technetium(VI) oxide [P6/mmm] (double counting: following, kelvin: 600) was studied in PBEsol+DMFT at 600 K, paramagnetic, where its paramagnetic DMFT band gap equals 0.0 eV, its DMFT quasiparticle mass enhancement m*/mb equals 1.2, its linear specific-heat coefficient γ (DMFT, per f.u.) equals 10.8 mJ/(mol K²), its largest long-time local moment (z component, paramagnetic DMFT) equals 0.3 μB and its largest DMFT instantaneous on-site magnetic moment (z component) equals 1.69 μB.
Fe4IrAl8 [I4/mmm] (u: 6.6, double counting: fixed, kelvin: 600) was studied in PBEsol+DMFT at 600 K with U = 6.6 eV and a fixed double counting, paramagnetic, where its paramagnetic DMFT band gap equals 0.0 eV, its DMFT quasiparticle mass enhancement m*/mb equals 1.3, its linear specific-heat coefficient γ (DMFT, per f.u.) equals 8.5 mJ/(mol K²), its largest long-time local moment (z component, paramagnetic DMFT) equals 0.2 μB and its largest DMFT instantaneous on-site magnetic moment (z component) equals 1.61 μB.